crystal & space group & functional & remark & result \\
\hline
ZrTi2C3 & P-3m1 & PET-OMAD-S (machine-learned potential) & - & conventional cell volume 65.12 Å³; number of atoms in the cell 6; volume per atom 10.85 Å³ \\
Ni3InSn2 & P6/mmm & GGA-PBEsol & - & cell volume V (Z = 1) 100.7 Å³ \\
tetragonal Ta-Au compound Ta$_{4}$Au & I4/m, No. 87 & PET-OMAD-S (machine-learned potential) & - & conventional cell volume (10 atoms) 174.7 Å³; volume per atom 17.47 Å³ \\
wurtzite aluminium phosphide & - & GFN1-xTB (tight binding) & - & unit-cell volume (Z = 2) 86.02 Å³; volume per atom 21.50 Å³ \\
Hf6P3Se4S2 & C2/m & BEEF-vdW & - & unit cell volume (Z = 2) 681.3 Å³; volume per atom 22.71 Å³ \\
monoclinic trivanadium heptaoxide & P2$_{1}$/m, No. 11 & r²SCAN+U & - & cell volume 305.0 Å³; number of formula units Z 2 \\
Bi2Se3 & Pnma & CHGNet 0.3.0+D3(BJ) (machine-learned potential) & - & volume of the conventional unit cell 524.6 Å³; number of formula units Z 4 \\
HfTiMn2 & Fm-3m & r²SCAN & - & volume of the conventional unit cell 260.5 Å³; number of formula units Z 4; volume per atom 16.28 Å³ \\
rhombohedral Mg$_{6}$S$_{3}$Se$_{2}$Te & R3m, No. 160 & GGA-PBEsol & - & unit cell volume (hexagonal axes) 911.7 Å³; number of formula units Z 3; volume per atom 25.32 Å³ \\
hexagonal KAs$_{4}$O$_{6}$Br & P6/mmm, No. 191 & LDA & - & unit cell volume 203.3 Å³; number of formula units Z 1 \\
tetragonal In$_{2}$PbSe$_{2}$Te$_{2}$ & I$\bar{4}$m2, No. 119 & r²SCAN & - & unit cell volume 437.6 Å³; number of atoms in the cell 14 \\
monoclinic GaAl$_{2}$Sc$_{2}$YN$_{6}$ & C2, No. 5 & GGA-PBE & - & unit-cell volume (Z = 2) 261.4 Å³; volume per atom 10.89 Å³ \\
triclinic B$_{2}$NAs & P1, No. 1 & PBE+D3(BJ) & doubtful: it relaxed to a cell whose proportions differ from the given one's by over 8% & cell volume V 42.37 Å³; number of atoms in the cell 4 \\
monoclinic C$_{3}$H$_{8}$INO$_{2}$ & P2$_{1}$/c, No. 14 & r²SCAN+rVV10 & - & unit cell volume 685.8 Å³; number of atoms in the cell 60 \\
monoclinic Hg$_{6}$Cd$_{4}$Se$_{4}$TeS$_{5}$ & Pm, No. 6 & Stillinger-Weber (force field) & - & unit cell volume 539.4 Å³; number of formula units Z 1 \\
tetragonal cobalt digermanide & P4$_{2}$/mnm, No. 136 & AM05 & - & unit-cell volume 97.39 Å³; number of atoms in the cell 6 \\
tetragonal Pd-In compound PdIn$_{8}$ & I4/mmm, No. 139 & GGA-PBEsol & - & unit cell volume (Z = 2) 427.5 Å³ \\
SiSe & C2 & r²SCAN+rVV10 & - & volume of the conventional unit cell (48 atoms) 1138 Å³ \\
tetragonal Ba-Ca-Mg-Cu compound BaCa$_{2}$MgCu & P4/mmm, No. 123 & r²SCAN & - & unit cell volume 171.6 Å³; number of atoms in the cell 5 \\
rhombohedral SrGeB$_{2}$O$_{6}$ & R$\bar{3}$, No. 148 & HSE06 & - & cell volume V (hexagonal axes, 30 atoms) 324.9 Å³ \\
orthorhombic barium fluorozirconate & Cmme, No. 67 & r²SCAN & - & unit cell volume 479.4 Å³; number of atoms in the cell 32 \\
tetragonal WSiC$_{2}$ & P$\bar{4}$m2, No. 115 & GGA-PBE & - & unit cell volume 48.47 Å³; number of formula units Z 1 \\
Ta5Ge3 & I4/mcm & r²SCAN & - & unit cell volume 527.0 Å³; number of formula units Z 4; volume per atom 16.47 Å³ \\
tetragonal strontium technetium cobalt silicide (SrTcCoSi$_{2}$) & P4/nmm, No. 129 & r²SCAN & - & unit cell volume (Z = 2) 176.4 Å³ \\
rhombohedral Ni$_{9}$SiSb$_{2}$ & R$\bar{3}$m, No. 166 & r²SCAN & - & unit cell volume (hexagonal axes) 427.7 Å³; number of atoms in the cell 36 \\
orthorhombic Mg$_{2}$S$_{2}$O$_{4}$ & P2$_{1}$2$_{1}$2$_{1}$, No. 19 & r²SCAN+rVV10 & - & volume of the conventional unit cell (32 atoms) 416.0 Å³ \\
triclinic lead tungsten telluride (PbWTe$_{3}$) & P$\bar{1}$, No. 2 & r²SCAN+rVV10 & - & unit cell volume 589.8 Å³; number of formula units Z 4 \\
GeSi3 & P-4m2 & GGA-PBEsol & - & unit cell volume 82.55 Å³; number of atoms in the cell 4 \\
cubic Sr-Pt-Pb compound SrPtPb & P2$_{1}$3, No. 198 & PET-OMAD-S (machine-learned potential) & - & volume of the conventional unit cell 352.5 Å³; number of formula units Z 4; volume per atom 29.38 Å³ \\
trigonal Ti-Ag-Al compound Ti$_{2}$AgAl & P3m1, No. 156 & r²SCAN & - & unit cell volume (Z = 1) 67.15 Å³ \\
rhombohedral Ga$_{2}$SeTe$_{2}$ & R$\bar{3}$m, No. 166 & LDA & - & unit-cell volume (hexagonal axes) 350.7 Å³; number of atoms in the cell 15 \\
rhombohedral BiKSSe & R3m, No. 160 & PET-MAD-S 1.6 (machine-learned potential) & - & unit-cell volume (hexagonal axes, Z = 3) 348.3 Å³ \\